formula; symmetry; case; functional; r2SCAN+G0W0 band gap with SOC [eV]; conduction band edge spin splitting (r2SCAN+G0W0 with SOC) [eV]; E(lowest empty d) − E_CBM (G₀W₀/r²SCAN + SOC) [eV]
CuMnVO4; Cmcm; start: r²SCAN; spin-polarised G₀W₀@r2SCAN (with r2SCAN+U's spin-orbit coupling added); 2.13; 0.00; 0.00